Computed values

monoclinic Pd₂Pt₄Si₃ [C2/m] | r2SCAN meta-GGA | cell volume: 277.4 Å³ | number of atoms in the cell: 18
SiGe9 [Imm2] | DFT (PBEsol) | volume of the unit cell (20 atoms): 462.0 Å³ | volume per atom: 23.10 Å³
L12 LuAl3 [Pm-3m] | r2SCAN meta-GGA | conventional cell volume: 72.07 Å³ | number of formula units Z: 1
monoclinic Zn₂CdBe₄STe₆ [Cm] | r2SCAN meta-GGA | unit-cell volume (28 atoms): 685.0 Å³ | volume per atom: 24.46 Å³
TiSiO4 [I-4] | DFT (PBEsol) | volume of the unit cell: 245.5 Å³ | number of atoms in the cell: 12
orthorhombic LuYCl₆ [Amm2] | r2SCAN meta-GGA | volume of the unit cell (16 atoms): 393.1 Å³ | volume per atom: 24.57 Å³
trigonal WMoGe₂ [P3̄m1] | DFT (PBEsol) | volume of the unit cell: 62.13 Å³ | number of formula units Z: 1
orthorhombic Hf₄InBi [Cmmm] | GAM | unit cell volume: 272.7 Å³ | number of formula units Z: 2